DFT results

Crystal; Symmetry; Theory; Volume of the conventional unit cell (Z = 1) [Å³]
Ti5VNiPd; Pmm2; optB88-vdW; 120.5